Q: What does r²SCAN give for Mg₃ZrRh₂ intermetallic (Amm2, No. 38)?
A: The principal component of the electric field gradient at the zirconium site is 2.80 ×10²¹ V/m², the (V_xx − V_yy)/V_zz at the Zr site is 0.75, the magnitude of e²qQ/h at the Zr site is 11.9 MHz and the highest-frequency Zr NQR line is 3.28 MHz.

Q: What does r²SCAN give for La4SiSb (C2/c)?
A: The principal component of the electric field gradient at the silicon site is 5.13 ×10²¹ V/m², the (V_xx − V_yy)/V_zz at the Si site is 0.26, the principal component of the electric field gradient at the antimony site is 6.24 ×10²¹ V/m², the (V_xx − V_yy)/V_zz at the Sb site is 0.40, the magnitude of e²qQ/h at the Sb site is 82.0 MHz and the highest-frequency Sb NQR line is 23.9 MHz.

Q: What does r²SCAN give for the zirconium titanium antimonide ZrTiSb (Pnma, No. 62)?
A: The principal component of the electric field gradient at the zirconium site is -2.20 ×10²¹ V/m², the (V_xx − V_yy)/V_zz at the Zr site is 0.95, the magnitude of e²qQ/h at the Zr site is 9.36 MHz, the highest-frequency Zr NQR line is 2.50 MHz, the principal component of the electric field gradient at the titanium site is -2.16 ×10²¹ V/m² and the (V_xx − V_yy)/V_zz at the Ti site is 0.40.

Task: estimate the r2SCAN+rVV10 result for the sodium lithium yttrium selenide Na₂LiY₃Se₆ (C2/m, No. 12).
Answer: principal component of the electric field gradient at the sodium site -0.013 ×10²¹ V/m², (V_xx − V_yy)/V_zz at the Na site 0.61, magnitude of e²qQ/h at the Na site 0.033 MHz, highest-frequency Na NQR line 0.017 MHz and principal component of the electric field gradient at the lithium site 0.00 ×10²¹ V/m²

Task: estimate the r²SCAN result for the strontium ruthenium tantalum oxide SrRuTaO₆ (P312, No. 149).
Answer: principal component of the electric field gradient at the strontium site -3.53 ×10²¹ V/m², (V_xx − V_yy)/V_zz at the Sr site 0.01, magnitude of e²qQ/h at the Sr site 26.0 MHz, highest-frequency Sr NQR line 4.34 MHz, principal component of the electric field gradient at the ruthenium site -0.164 ×10²¹ V/m² and (V_xx − V_yy)/V_zz at the Ru site 0.62

Q: What does r²SCAN give for the manganese platinum germanide MnPtGe (Pnma, No. 62)?
A: The principal component of the electric field gradient at the manganese site is 2.67 ×10²¹ V/m², the (V_xx − V_yy)/V_zz at the Mn site is 0.16, the magnitude of e²qQ/h at the Mn site is 21.3 MHz, the highest-frequency Mn NQR line is 6.37 MHz, the principal component of the electric field gradient at the germanium site is 5.93 ×10²¹ V/m² and the (V_xx − V_yy)/V_zz at the Ge site is 0.90.

Task: estimate the r²SCAN result for Hf4CuGaC2 (P-6m2).
Answer: principal component of the electric field gradient at the copper site -5.19 ×10²¹ V/m², (V_xx − V_yy)/V_zz at the Cu site 0.00, magnitude of e²qQ/h at the Cu site 27.6 MHz, highest-frequency Cu NQR line 13.8 MHz, principal component of the electric field gradient at the gallium site -16.5 ×10²¹ V/m² and (V_xx − V_yy)/V_zz at the Ga site 0.00

Q: What does r²SCAN give for Pd9Pt2Bi (P4/mmm)?
A: The principal component of the electric field gradient at the bismuth site is -3.89 ×10²¹ V/m², the (V_xx − V_yy)/V_zz at the Bi site is 0.00, the magnitude of e²qQ/h at the Bi site is 39.7 MHz and the highest-frequency Bi NQR line is 6.62 MHz.

Task: estimate the r²SCAN result for Y₃Ni₄Ga₄ intermetallic (I-43m, No. 217).
Answer: principal component of the electric field gradient at the gallium site -9.45 ×10²¹ V/m², (V_xx − V_yy)/V_zz at the Ga site 0.00, magnitude of e²qQ/h at the Ga site 39.1 MHz and highest-frequency Ga NQR line 19.5 MHz

Q: What does r2SCAN+rVV10 give for AcSeS (P2₁/c, No. 14)?
A: The principal component of the electric field gradient at the actinium site is -12.3 ×10²¹ V/m², the (V_xx − V_yy)/V_zz at the Ac site is 0.56, the principal component of the electric field gradient at the selenium site is 46.8 ×10²¹ V/m², the (V_xx − V_yy)/V_zz at the Se site is 0.07, the principal component of the electric field gradient at the sulfur site is -2.89 ×10²¹ V/m² and the (V_xx − V_yy)/V_zz at the S site is 0.69.

Q: What does r²SCAN give for ScZr4Pd5 (P4/mmm)?
A: The principal component of the electric field gradient at the scandium site is -0.16 ×10²¹ V/m², the (V_xx − V_yy)/V_zz at the Sc site is 0.00, the magnitude of e²qQ/h at the Sc site is 0.829 MHz and the highest-frequency Sc NQR line is 0.178 MHz.

Task: estimate the r²SCAN result for the lanthanum copper indium selenide La₂CuInSe₅ (Pnma, No. 62).
Answer: principal component of the electric field gradient at the copper site 2.25 ×10²¹ V/m², (V_xx − V_yy)/V_zz at the Cu site 0.58, magnitude of e²qQ/h at the Cu site 12.0 MHz, highest-frequency Cu NQR line 6.32 MHz, principal component of the electric field gradient at the indium site 3.29 ×10²¹ V/m² and (V_xx − V_yy)/V_zz at the In site 0.22

Q: What does r2SCAN+rVV10 give for AlBr₃·6H₂O (R-3c, No. 167)?
A: The principal component of the electric field gradient at the aluminum site is 0.086 ×10²¹ V/m², the (V_xx − V_yy)/V_zz at the Al site is 0.00, the magnitude of e²qQ/h at the Al site is 0.304 MHz, the highest-frequency Al NQR line is 0.091 MHz, the principal component of the electric field gradient at the oxygen site is -14.9 ×10²¹ V/m² and the (V_xx − V_yy)/V_zz at the O site is 0.51.

Task: estimate the r²SCAN result for Y₈PtSe₃S₄ (R-3m, No. 166).
Answer: principal component of the electric field gradient at the selenium site -3.89 ×10²¹ V/m² and (V_xx − V_yy)/V_zz at the Se site 0.75

Q: What does r²SCAN give for HfRu₃Ga₂ intermetallic (P-3m1, No. 164)?
A: The principal component of the electric field gradient at the hafnium site is 4.49 ×10²¹ V/m², the (V_xx − V_yy)/V_zz at the Hf site is 0.00, the magnitude of e²qQ/h at the Hf site is 366 MHz, the highest-frequency Hf NQR line is 78.3 MHz, the principal component of the electric field gradient at the gallium site is -0.09 ×10²¹ V/m² and the (V_xx − V_yy)/V_zz at the Ga site is 0.00.

Task: estimate the r²SCAN result for Y₈GaSe₄S₃ (R-3m, No. 166).
Answer: principal component of the electric field gradient at the gallium site -0.39 ×10²¹ V/m², (V_xx − V_yy)/V_zz at the Ga site 0.00, magnitude of e²qQ/h at the Ga site 1.63 MHz, highest-frequency Ga NQR line 0.816 MHz, principal component of the electric field gradient at the sulfur site -1.14 ×10²¹ V/m² and (V_xx − V_yy)/V_zz at the S site 0.36

Task: estimate the r²SCAN result for Sc3Au2Zn (P-3m1).
Answer: principal component of the electric field gradient at the zinc site -0.81 ×10²¹ V/m², (V_xx − V_yy)/V_zz at the Zn site 0.00, magnitude of e²qQ/h at the Zn site 2.39 MHz and highest-frequency Zn NQR line 0.716 MHz

Task: estimate the r²SCAN result for Sr₄NiGa₃ intermetallic (Pmm2, No. 25).
Answer: principal component of the electric field gradient at the nickel site 1.58 ×10²¹ V/m², (V_xx − V_yy)/V_zz at the Ni site 0.17, magnitude of e²qQ/h at the Ni site 6.20 MHz and highest-frequency Ni NQR line 3.12 MHz

Task: estimate the r²SCAN result for Ba₂Mg₆ZnIn intermetallic (R-3m, No. 166).
Answer: principal component of the electric field gradient at the indium site -0.74 ×10²¹ V/m², (V_xx − V_yy)/V_zz at the In site 0.00, magnitude of e²qQ/h at the In site 13.9 MHz and highest-frequency In NQR line 2.31 MHz

Q: What does r²SCAN give for YGa2Sb (P4/mmm)?
A: The principal component of the electric field gradient at the antimony site is 12.6 ×10²¹ V/m², the (V_xx − V_yy)/V_zz at the Sb site is 0.00, the magnitude of e²qQ/h at the Sb site is 166 MHz and the highest-frequency Sb NQR line is 49.8 MHz.

Q: What does r²SCAN give for ZrPd₈Ga₂ intermetallic (C2/m, No. 12)?
A: The principal component of the electric field gradient at the zirconium site is 1.39 ×10²¹ V/m², the (V_xx − V_yy)/V_zz at the Zr site is 0.77, the magnitude of e²qQ/h at the Zr site is 5.92 MHz, the highest-frequency Zr NQR line is 1.63 MHz, the principal component of the electric field gradient at the gallium site is 4.41 ×10²¹ V/m² and the (V_xx − V_yy)/V_zz at the Ga site is 0.71.

Task: estimate the r²SCAN result for LaRuO4F (C2/m).
Answer: principal component of the electric field gradient at the lanthanum site -5.04 ×10²¹ V/m², (V_xx − V_yy)/V_zz at the La site 0.30, magnitude of e²qQ/h at the La site 25.1 MHz, highest-frequency La NQR line 5.33 MHz, principal component of the electric field gradient at the ruthenium site 1.16 ×10²¹ V/m² and (V_xx − V_yy)/V_zz at the Ru site 0.87

Q: What does r²SCAN give for Ni₃AsP (P2₁/c, No. 14)?
A: The principal component of the electric field gradient at the arsenic site is -8.31 ×10²¹ V/m², the (V_xx − V_yy)/V_zz at the As site is 0.53, the magnitude of e²qQ/h at the As site is 62.5 MHz, the highest-frequency As NQR line is 32.7 MHz, the principal component of the electric field gradient at the phosphorus site is 2.80 ×10²¹ V/m² and the (V_xx − V_yy)/V_zz at the P site is 0.37.

Task: estimate the r²SCAN result for the barium antimonide Ba₅Sb (P4/mmm, No. 123).
Answer: principal component of the electric field gradient at the antimony site 9.46 ×10²¹ V/m², (V_xx − V_yy)/V_zz at the Sb site 0.00, magnitude of e²qQ/h at the Sb site 124 MHz and highest-frequency Sb NQR line 37.3 MHz

Q: What does r2SCAN+U give for Ba7Mn8V2O10F23 (Cmmm)?
A: The principal component of the electric field gradient at the vanadium site is -2.48 ×10²¹ V/m², the (V_xx − V_yy)/V_zz at the V site is 0.49, the magnitude of e²qQ/h at the V site is 3.12 MHz and the highest-frequency V NQR line is 0.651 MHz.

Q: What does r²SCAN give for Sc₇C₂Sb₃ (Cmmm, No. 65)?
A: The principal component of the electric field gradient at the carbon site is 0.48 ×10²¹ V/m² and the (V_xx − V_yy)/V_zz at the C site is 0.80.

Task: estimate the r2SCAN+rVV10 result for Ta₂NbSe₄S₂ (P3m1, No. 156).
Answer: principal component of the electric field gradient at the niobium site -7.10 ×10²¹ V/m², (V_xx − V_yy)/V_zz at the Nb site 0.00, magnitude of e²qQ/h at the Nb site 54.9 MHz and highest-frequency Nb NQR line 9.16 MHz

Q: What does r²SCAN give for the radium gadolinium molybdenum oxide Ra₃Gd₂MoO₉ (P-3m1, No. 164)?
A: The principal component of the electric field gradient at the gadolinium site is -0.47 ×10²¹ V/m², the (V_xx − V_yy)/V_zz at the Gd site is 0.00, the magnitude of e²qQ/h at the Gd site is 14.3 MHz, the highest-frequency Gd NQR line is 7.16 MHz, the principal component of the electric field gradient at the molybdenum site is 1.24 ×10²¹ V/m² and the (V_xx − V_yy)/V_zz at the Mo site is 0.00.

Task: estimate the r²SCAN result for SrMgAu₂Al₂ intermetallic (P-3m1, No. 164).
Answer: principal component of the electric field gradient at the strontium site -3.20 ×10²¹ V/m², (V_xx − V_yy)/V_zz at the Sr site 0.00, magnitude of e²qQ/h at the Sr site 23.6 MHz, highest-frequency Sr NQR line 3.93 MHz, principal component of the electric field gradient at the magnesium site 0.70 ×10²¹ V/m² and (V_xx − V_yy)/V_zz at the Mg site 0.00

Task: estimate the r²SCAN result for MnFeRh₄Ga₂ intermetallic (P4/mmm, No. 123).
Answer: principal component of the electric field gradient at the rhodium site 1.05 ×10²¹ V/m² and (V_xx − V_yy)/V_zz at the Rh site 0.99

Q: What does r2SCAN+rVV10 give for Rb₃Dy₃TeS₈ (R-3m, No. 166)?
A: The principal component of the electric field gradient at the rubidium site is -6.80 ×10²¹ V/m², the (V_xx − V_yy)/V_zz at the Rb site is 0.35, the magnitude of e²qQ/h at the Rb site is 21.9 MHz, the highest-frequency Rb NQR line is 11.2 MHz, the principal component of the electric field gradient at the tellurium site is -4.91 ×10²¹ V/m² and the (V_xx − V_yy)/V_zz at the Te site is 0.00.

Task: estimate the r²SCAN result for the silver manganese aluminum sulfide Ag₂Mn₂AlS₆ (C2/m, No. 12).
Answer: principal component of the electric field gradient at the aluminum site 0.17 ×10²¹ V/m², (V_xx − V_yy)/V_zz at the Al site 0.32, magnitude of e²qQ/h at the Al site 0.605 MHz and highest-frequency Al NQR line 0.178 MHz